Calculated properties

TaW5Mo2 in I4/mmm, #139 by HSE06 => volume of the conventional unit cell 254.6 Å³, number of formula units Z 2
LiMgPt in P-6m2, #187 by r²SCAN => volume of the conventional unit cell 44.04 Å³, number of atoms in the cell 3, volume per atom 14.68 Å³
TiCuAl in I4mm by r²SCAN => volume of the conventional unit cell (6 atoms) 85.64 Å³, volume per atom 14.27 Å³
CaCu4Sn in F-43m, #216 by r²SCAN => volume of the conventional unit cell 371.3 Å³, number of atoms in the cell 24, volume per atom 15.47 Å³
CaTh(AsO4)(PO4) in I-4m2, #119 by r²SCAN => volume of the conventional unit cell 323.3 Å³, number of atoms in the cell 24, volume per atom 13.47 Å³
Hf2TiO6 in P-3m1 by PBE => volume of the conventional unit cell (9 atoms) 93.70 Å³
Rh3Cd in P63/mmc by r²SCAN => volume of the conventional unit cell 120.0 Å³, number of atoms in the cell 8
Au2Nb3S6Te in P-62m, #189 by LDA => volume of the conventional unit cell 219.7 Å³, number of formula units Z 1
Na3Sr3AsSb2 in P-62m, #189 by rVV10 => volume of the conventional unit cell 276.8 Å³, number of atoms in the cell 9
zinc-blende BP by PBE => volume of the conventional unit cell (8 atoms) 93.98 Å³, volume per atom 11.75 Å³
MgGeO3 in Cm, #8 by rigid-ion Morse (force field) => volume of the conventional unit cell (20 atoms) 217.6 Å³
HgZn7Se8 in Pm by Stillinger-Weber (force field) => volume of the conventional unit cell (16 atoms) 374.2 Å³